Crystal; Space group; Theory; Remark; Result; expt.
rubidium germanium bromide (RbGeBr3); R3m; r2SCAN+rVV10; -; "gap slope with pressure -540 meV/GPa; computed gap slope with log volume 7.53 eV; computed least direct gap slope with log volume 7.53 eV; hydrostatic bulk modulus 13.9 GPa"; -
BaTmFe4O7; P21; r2SCAN+U; "4f levels left out; 4f moments left out"; "gap slope with pressure -15.5 meV/GPa; computed gap slope with log volume 1.85 eV; computed least direct gap slope with log volume 1.25 eV; log moment slope with log volume 0.11; hydrostatic bulk modulus 119 GPa"; -
(NH4)2B12H12; Fm-3; r2SCAN+rVV10; -; "gap slope with pressure 121 meV/GPa; computed gap slope with log volume -1.80 eV; computed least direct gap slope with log volume -2.67 eV; hydrostatic bulk modulus 14.9 GPa"; -
SrV(BO3)2; P-1; r2SCAN+U; -; "gap slope with pressure -5.6 meV/GPa; computed gap slope with log volume 0.61 eV; computed least direct gap slope with log volume 0.50 eV; log moment slope with log volume 0.32; hydrostatic bulk modulus 109 GPa"; -
Ni2Pt3O8; C2/m; r2SCAN+U; -; "gap slope with pressure 15.1 meV/GPa; computed gap slope with log volume -2.05 eV; computed least direct gap slope with log volume -1.94 eV; log moment slope with log volume 0.04; hydrostatic bulk modulus 135 GPa"; -
potassium tetrathiomolybdate (K2MoS4); Pnma; r2SCAN+rVV10; -; "gap slope with pressure -77.6 meV/GPa; computed gap slope with log volume 1.57 eV; computed least direct gap slope with log volume 1.57 eV; hydrostatic bulk modulus 20.3 GPa"; -
MnNbO4; P2/c; r2SCAN+U; -; "gap slope with pressure -10.3 meV/GPa; computed gap slope with log volume 1.89 eV; computed least direct gap slope with log volume 1.89 eV; log moment slope with log volume 0.31; hydrostatic bulk modulus 184 GPa"; -
Ag2CrF7; C2/c; r2SCAN+U; -; "gap slope with pressure -2.4 meV/GPa; computed gap slope with log volume 0.13 eV; computed least direct gap slope with log volume 0.01 eV; log moment slope with log volume 0.02; hydrostatic bulk modulus 54.5 GPa"; -
ScInS2; P63/mmc; DFT-r2SCAN; -; "gap slope with pressure -46.8 meV/GPa; computed gap slope with log volume 2.43 eV; computed least direct gap slope with log volume 2.62 eV; hydrostatic bulk modulus 51.9 GPa"; -
SC16 copper(I) chloride; -; DFT-r2SCAN; -; "gap slope with pressure 38.2 meV/GPa; computed gap slope with log volume -2.52 eV; computed least direct gap slope with log volume -2.52 eV; hydrostatic bulk modulus 66.0 GPa"; "CuCl (F-43m): pressure slope of the gap 18 meV/GPa; CuCl (zincblende, F-43m): bulk modulus 39.33 GPa (single crystal, adiabatic, ultrasonic pulse)"
Rb3SeF7; P4/mbm; DFT-r2SCAN; -; "gap slope with pressure 0.2 meV/GPa; computed gap slope with log volume -0.01 eV; computed least direct gap slope with log volume 0.04 eV; hydrostatic bulk modulus 27.8 GPa"; -
Mn2V3Sb(PO4)6; P1; r2SCAN+U; -; "gap slope with pressure 1.3 meV/GPa; computed gap slope with log volume -0.18 eV; computed least direct gap slope with log volume -0.16 eV; log moment slope with log volume 0.10; hydrostatic bulk modulus 140 GPa"; -
Ba4Gd2Cd3S10; Cmc21; r2SCAN+rVV10; -; "gap slope with pressure -69.9 meV/GPa; computed gap slope with log volume 3.59 eV; computed least direct gap slope with log volume 2.30 eV; log moment slope with log volume 0.01; hydrostatic bulk modulus 51.3 GPa"; -
MnMoF5; C2/c; r2SCAN+U; -; "gap slope with pressure -7.7 meV/GPa; computed gap slope with log volume 0.51 eV; computed least direct gap slope with log volume -2.05 eV; log moment slope with log volume 0.06; hydrostatic bulk modulus 66.0 GPa"; -
ordered PbZr0.75Ti0.25O3; Pm; DFT-r2SCAN; -; "gap slope with pressure -4.6 meV/GPa; computed gap slope with log volume 0.57 eV; hydrostatic bulk modulus 123 GPa"; -
ordered Ga0.25Al0.75N; Pmn21; DFT-r2SCAN; -; "gap slope with pressure 40.3 meV/GPa; computed gap slope with log volume -8.35 eV; computed least direct gap slope with log volume -8.35 eV; hydrostatic bulk modulus 207 GPa"; -
Sr4SnTe5; I4/mmm; r2SCAN+rVV10; -; "gap slope with pressure -35.8 meV/GPa; computed gap slope with log volume 1.36 eV; computed least direct gap slope with log volume 1.36 eV; hydrostatic bulk modulus 38.1 GPa"; -
BaBiO2Cl; Cmcm; DFT-r2SCAN; -; "gap slope with pressure 39.7 meV/GPa; computed gap slope with log volume -1.54 eV; computed least direct gap slope with log volume -1.57 eV; hydrostatic bulk modulus 38.8 GPa"; -
BaAl4S7; Pmn21; DFT-r2SCAN; -; "gap slope with pressure -102 meV/GPa; computed gap slope with log volume 3.60 eV; computed least direct gap slope with log volume 2.64 eV; hydrostatic bulk modulus 35.2 GPa"; -
Li2In2GeSe6; Cc; r2SCAN+rVV10; -; "gap slope with pressure -16.3 meV/GPa; computed gap slope with log volume 0.44 eV; computed least direct gap slope with log volume 0.44 eV; hydrostatic bulk modulus 26.8 GPa"; -
Ba2WS5; I4mm; r2SCAN+rVV10; -; "gap slope with pressure -1.0 meV/GPa; computed gap slope with log volume 0.04 eV; computed least direct gap slope with log volume -0.48 eV; hydrostatic bulk modulus 40.2 GPa"; -
AgCuF3; C2/c; DFT-r2SCAN; -; "gap slope with pressure -57.9 meV/GPa; computed gap slope with log volume 4.08 eV; computed least direct gap slope with log volume 4.02 eV; log moment slope with log volume 0.10; hydrostatic bulk modulus 70.4 GPa"; -
LAMOX (La2Mo2O9); P1; DFT-r2SCAN; -; "gap slope with pressure 5.4 meV/GPa; computed gap slope with log volume -0.44 eV; computed least direct gap slope with log volume -0.44 eV; hydrostatic bulk modulus 82.5 GPa"; -
Ba4YSbO8; Cmmm; DFT-r2SCAN; -; "gap slope with pressure -11.6 meV/GPa; computed gap slope with log volume 1.24 eV; computed least direct gap slope with log volume 1.40 eV; hydrostatic bulk modulus 107 GPa"; -
Ca2Zn2As3; C2/m; DFT-r2SCAN; -; "gap slope with pressure 12.6 meV/GPa; computed gap slope with log volume -0.75 eV; computed least direct gap slope with log volume -0.44 eV; hydrostatic bulk modulus 59.6 GPa"; -
cubic zirconium pyrophosphate; Pa-3; DFT-r2SCAN; -; "gap slope with pressure 55.2 meV/GPa; computed gap slope with log volume -7.63 eV; computed least direct gap slope with log volume -7.45 eV; hydrostatic bulk modulus 138 GPa"; bulk modulus 60 GPa (ceramic, about 96% dense, pressureless sintered)
Ba2LaFeO5; P21/c; r2SCAN+U; -; "gap slope with pressure -12.5 meV/GPa; computed gap slope with log volume 0.86 eV; computed least direct gap slope with log volume 0.70 eV; log moment slope with log volume 0.02; hydrostatic bulk modulus 69.1 GPa"; -
Mg3Nb6O11; P-3m1; DFT-r2SCAN; -; "gap slope with pressure -8.1 meV/GPa; computed gap slope with log volume 1.60 eV; computed least direct gap slope with log volume 0.54 eV; hydrostatic bulk modulus 197 GPa"; -
3R-WS2; R3m; r2SCAN+rVV10; -; "gap slope with pressure -97.9 meV/GPa; computed gap slope with log volume 3.85 eV; computed least direct gap slope with log volume -1.05 eV; hydrostatic bulk modulus 39.3 GPa"; WS2 (P63/mmc): bulk modulus 61 GPa
ordered Cu3Ta0.6Nb0.4S4; P-42m; DFT-r2SCAN; -; "gap slope with pressure 0.7 meV/GPa; computed gap slope with log volume -0.03 eV; hydrostatic bulk modulus 42.7 GPa"; -
IrSiSe; P21/c; DFT-r2SCAN; -; "gap slope with pressure 14.9 meV/GPa; computed gap slope with log volume -2.32 eV; computed least direct gap slope with log volume -2.22 eV; hydrostatic bulk modulus 156 GPa"; -
MnAlGeO5; Pnnm; r2SCAN+U; -; "gap slope with pressure -29.0 meV/GPa; computed gap slope with log volume 3.57 eV; computed least direct gap slope with log volume 3.57 eV; log moment slope with log volume 0.11; hydrostatic bulk modulus 123 GPa"; -